Compound; Space group; Theory; Result
Cs₂AgAuBr₅Cl; Fmm2; optB88-vdW; "unit-cell volume 1257 Å³; number of atoms in the cell 40; volume per atom 31.42 Å³"
FePS; P2₁/c; r²SCAN; "volume of the conventional unit cell 158.3 Å³; number of formula units Z 4"